Computed values

## lithium tantalum osmium germanide (LiTaOsGe) (space group F-43m), same cell size and shape as LiTaOsSi
PBE0 results
calculated smallest direct gap: 2.895 eV

## Sc3Co2Pt (space group P4/mmm)
DFT (r2SCAN) results
net moment: 0.1 μB per atom

## strontium lead manganese oxide (Sr2PbMnO6) (space group P21/c)
r2SCAN+U results
sizes of spin moments (with spin-orbit coupling, Mn): 2.68 μB
net spin moment (with spin-orbit coupling): 3.00 μB per formula unit

## intermetallic Mg3NiIr2In3 (space group P-62m)
DFT (r2SCAN) results
electrons per atom (filled shells, Ni 3d): 9.0
band centre from the Fermi level (filled shells, Ni 3d): -1.69 eV
electrons per atom (filled shells, Ir 5d): 8.5
band centre from the Fermi level (filled shells, Ir 5d): -2.15 eV
electrons per atom (filled shells, In 5s): 1.3
band centre from the Fermi level (filled shells, In 5s): -6.00 eV

## strontium aluminum oxide (SrAl2O4) (space group P21)
an estimate of Ce³⁺'s light (r2SCAN+U ΔSCF and a learned potential's force constants) results
estimated Stokes shift of Ce³⁺: 0.35 eV
estimated width of each of Ce³⁺'s two emission bands at 300 K: 241 meV

## BiCuRuS4 (space group P21), (001) surface
r2SCAN+rVV10 results
surface energy: 0.4 J/m²

## Y3O3S (space group R-3)
r2SCAN + SOC results
remark: The undoped crystal's own electrons and holes change the coefficient by 10 μV/K or more up to 10¹⁸ per cm³ at 600 K and up to 10¹⁹ at 900 K, and the second set's often at heavier doping and lower temperature too. Those values, of which some even have their sign reversed, hang on the gap, and on giving electrons and holes the same relaxation time. r2SCAN usually makes a gap too narrow. HSE06 gives these bands a gap of 1.39 eV
undoped carriers of each sign (600 K): 3.7e+16 per cm³
undoped carriers of each sign (900 K): 1.4e+18 per cm³

## intermetallic ThGa2 (space group I41/amd)
DFT (r2SCAN) results
remark: metallic, and in good metals electrons carry most of the heat
bulk over shear modulus: 1.45
longitudinal sound speed: 4.60 km/s
transverse sound speed: 2.76 km/s
mean sound speed: 3.05 km/s
Debye temperature: 323 K
minimum lattice thermal conductivity: 0.71 W/(m K)

## P-4m2 AlGaAs2(100) [zincblende (110)] on I-42d CuGaSe2(110)
hybrid DFT (HSE06) results
remark: not checked against measurements
valence offset (film less substrate): 0.20 eV
conduction offset (film less substrate): 0.59 eV

## scheelite-type BaWO4 (space group I41/a), Cl on O's site
hybrid DFT (HSE06) results
transition level above valence band (+1/0): 3.90 eV
transition level below conduction band (+1/0): 2.42 eV
transition level above valence band (0/-1): 5.37 eV
transition level below conduction band (0/-1): 0.95 eV

## calcium iridium palladium germanide (Ca2IrPd3Ge4) (space group P-4m2)
DFT (r2SCAN) results
colour CIELAB (L*): 82
colour CIELAB (a*): -5
colour CIELAB (b*): 13
colour CIELAB (C*): 14

## strontium iridium silver germanide (SrIrAgGe) (space group P4/nmm)
DFT (r2SCAN) results
interband ε2 (3 eV): 6.5
interband ε2 (5 eV): 4.6